First-principles data

With r2SCAN+rVV10, we obtain for AgGaI2Br2 (space group P1, triclinic) an Ag 4d orbital occupancy per atom of 9.9, an occupied Ag 4d band center relative to the valence band maximum of -2.27 eV, a Ga 4s orbital occupancy per atom of 1.0, an occupied Ga 4s band center relative to the valence band maximum of -7.18 eV, a Ga 4p orbital occupancy per atom of 1.7 and an I 5p orbital occupancy per atom of 5.2.
With hybrid DFT (HSE06), we obtain for TaW2Ga (space group P4/mmm) a θ_D from elastic constants of 348.1 K.
With DFT (r2SCAN), we obtain for LaYAgIn (space group F-43m) an absorptive part of the interband relative permittivity at 3 eV of 9.8 and an absorptive part of the interband relative permittivity at 5 eV of 4.7.
Calculations on Sc3Co7Ni2 (space group R-3m, rhombohedral) with DFT (r2SCAN) yield a worst-axis resistivity scaling figure of merit ρ_0 × λ of 13.3 ×10⁻¹⁶ Ω m² and a spin polarization of the current of 44 %.
With HSE06 + spin-orbit coupling, we obtain for electrons in Ca6TiO8 (space group Fm-3m) a thermoelectric power at 600 K and a carrier density of 1e+18 cm⁻³ of -750 μV K⁻¹, a thermoelectric power at 600 K and a carrier density of 1e+19 cm⁻³ of -552 μV K⁻¹, a thermoelectric power at 600 K and a carrier density of 1e+20 cm⁻³ of -356 μV K⁻¹ and a thermoelectric power at 600 K and a carrier density of 1e+21 cm⁻³ of -171 μV K⁻¹.
With r2SCAN+U, we obtain for La2MgCrO6 (space group P-1, triclinic) a ΔE to next VB (same spin) of 0.00 eV.
With HSE06 + spin-orbit coupling, we obtain for electrons in Ag2HgGeTe4 (space group I-4) a maximum PF/τ at 300 K with a Seebeck coefficient of at least 100 μV/K in magnitude of 0.77 ×10¹⁰ W/(m K² s) and a maximum PF/τ at 600 K with a Seebeck coefficient of at least 100 μV/K in magnitude of 9.3 ×10¹⁰ W/(m K² s).
Calculations on Zn3Ga2Al3 (space group Cmcm, orthorhombic) with DFT (r2SCAN) yield an EFG tensor eigenvalue V_zz for Ga of 3.00 ×10²¹ V/m², a Ga quadrupolar asymmetry parameter η_Q of 0.07, an unsigned quadrupole coupling constant (QCC) of Ga of 12.4 MHz and a Ga NQR frequency ν_NQR (highest line) of 6.21 MHz.
With r2SCAN+rVV10, we obtain for WMoSe3S (space group P3m1, trigonal) (T = 600 K) an a-axis phonon thermal conductivity κ_ph of 33 W/m-K, a κ_ph ∥ b of 33 W/m-K and a lattice thermal conductivity along the c axis of 0.66 W/m-K.
With DFT (r2SCAN), we obtain for Pd3CuIn2 (space group P4/mmm, tetragonal) an atomic volume of 16.0 Å³/atom.
Calculations on Nb_Ti in TiSn9O20 (space group C2/m, monoclinic) with r2SCAN with HSE06 band edges (remark: further charges may be stable; Its formation energy is below zero at every Fermi level, so either the crystal takes up this defect in bulk, or a competing phase that would limit it isn't listed) yield a luminescence band width at 300 K for capture of a hole by the defect with charge 0 of 0.60 eV.
With r2SCAN+U, we obtain for Sr3Fe2SnO9 (space group P-3m1) a Fe 3d orbital occupancy per atom of 5.6, an E_F-referenced center of mass of the occupied Fe 3d partial DOS of -5.85 eV, a Sn 5s orbital occupancy per atom of 0.5, an E_F-referenced center of mass of the occupied Sn 5s partial DOS of -7.19 eV, a Sn 5p orbital occupancy per atom of 0.9 and an E_F-referenced center of mass of the occupied Sn 5p partial DOS of -4.31 eV.
With r2SCAN+rVV10, we obtain for SrTeSe2 (space group Pmn21, orthorhombic) an energy above the hull (EAH) of 71 meV atom⁻¹, an E_coh of 3.61 eV atom⁻¹, a density ρ of 4.93 g/cc and a formation energy with SOC of -1.144 eV atom⁻¹.
With r2SCAN+U, we obtain for FeMoO4Cl (space group P4/nmm, tetragonal) an EFG tensor eigenvalue V_zz for O of 4.55 ×10²¹ V/m², an O quadrupolar asymmetry parameter η_Q of 0.30, an unsigned quadrupole coupling constant (QCC) of O of 2.82 MHz, an O NQR frequency ν_NQR (highest line) of 0.831 MHz, an EFG tensor eigenvalue V_zz for Cl of 12.4 ×10²¹ V/m² and a Cl quadrupolar asymmetry parameter η_Q of 0.00.
Calculations on Ba3ZnSb2O9 (space group P63/mmc, hexagonal) with HSE06+D3 yield a calculated energy gap of 4.51 eV.
With r2SCAN+rVV10, we obtain for Na2PbPuTe4 (space group P2/m, monoclinic) a m*_DOS (electrons) of 9.1 m₀, an electron effective density of states (Nc) at 300 K of 6.9e+20 cm⁻³, an energy of the next same-spin conduction band above the lowest conduction band of 0.01 eV, a hole effective mass of 0.62 m₀, an effective hole mass for density of states calculations of 0.77 m₀ and a 300 K effective density of valence-band states N_V of 1.7e+19 cm⁻³.